DFT results

[DFT-r2SCAN] orthorhombic VO(AsO₄) (vanadyl arsenate) (Pnma): mean Bader basin volume (V) = 6.6 Å³, mean Bader basin volume (As) = 7.6 Å³, mean Bader basin volume (O) = 15.3 Å³
[r2SCAN+U+rVV10] triclinic RbMnSeCl₆ (P1): volume = 28.6 Å³ per atom
[DFT-r2SCAN] CoSn-type NiIn: mean Bader charge (Ni) = -0.37 e, mean Bader charge (In) = 0.37 e
[DFT-r2SCAN] orthorhombic BaCu₃InS₄ (Ama2): powder d = 16.2 pm/V, largest d with pump and harmonic polarised alike = 23.2 pm/V, Miller ratio = 0.070 pm/V